Crystal; Space group; Theory; Remark; Result
SiSn; P63mc, No. 186; MACE-MPA-0 (machine-learned potential); -; "shear modulus (Hill average) 26.74 GPa; Young's modulus (Hill average) 70.71 GPa; elastic constant C11 101.1 GPa; elastic constant C12 52.42 GPa; elastic constant C13 42.82 GPa; elastic constant C33 117.7 GPa"
HgNa2Se4Sn; I-42m, No. 121; PBEsol; -; "shear modulus (Hill average) 10.23 GPa; Young's modulus (Hill average) 27.28 GPa; elastic constant C11 35.33 GPa; elastic constant C12 27.76 GPa; elastic constant C13 12.53 GPa"
Hf2TaNbC4; Cmmm; PET-OMat-S (machine-learned potential); -; "shear modulus (Hill average) 185.9 GPa; Young's modulus (Hill average) 451.5 GPa; Poisson's ratio (Hill average) 0.215; longitudinal speed of sound in a polycrystal 6.562 km/s; transverse speed of sound in a polycrystal 3.956 km/s; elastic Debye temperature 571.0 K"
MgHf2B6; P6/mmm; PET-OMat-S (machine-learned potential); -; "shear modulus (Hill average) 203.4 GPa; Young's modulus (Hill average) 463.5 GPa; elastic constant C11 530.0 GPa; elastic constant C12 71.88 GPa; elastic constant C13 80.18 GPa; elastic constant C33 413.1 GPa"
AgF6PbRb; P312, No. 149; SevenNet-0 (machine-learned potential); -; "shear modulus (Hill average) 5.65 GPa; Young's modulus (Hill average) 15.19 GPa; elastic constant C11 34.65 GPa; elastic constant C12 23.96 GPa; elastic constant C13 12.71 GPa; elastic constant C33 12.55 GPa"
O6Ta2Ti; P42/mnm, No. 136; PBEsol; doubtful; "shear modulus (Hill average) 88.28 GPa; Young's modulus (Hill average) 232.8 GPa; elastic constant C11 288.3 GPa; elastic constant C12 215.5 GPa; elastic constant C13 157.5 GPa; elastic constant C33 291.8 GPa"
Cl5MnRb3; I4/mcm, No. 140; HSE06; -; "shear modulus (Hill average) 6.87 GPa; Young's modulus (Hill average) 17.41 GPa; elastic constant C11 18.15 GPa; elastic constant C12 7.35 GPa; elastic constant C13 10.30 GPa; elastic constant C33 20.91 GPa"
Ba3ZnO4; R-3c; MACE-MPA-0 (machine-learned potential); -; "shear modulus (Hill average) 31.77 GPa; Young's modulus (Hill average) 82.47 GPa; elastic constant C11 128.6 GPa; elastic constant C12 54.64 GPa; elastic constant C13 44.13 GPa; elastic constant C33 85.57 GPa"